- tetragonal Zr2SiAsS2 [P-4m2]: DFT-r2SCAN energy above hull (E_hull) 68 meV atom⁻¹, cohesive energy per atom 5.46 eV/atom, electronic density of states at the Fermi level N(EF) 0.31 per eV per atom, γ_bare 4.32 mJ/(mol K²), crystal density 5.49 g/cm^3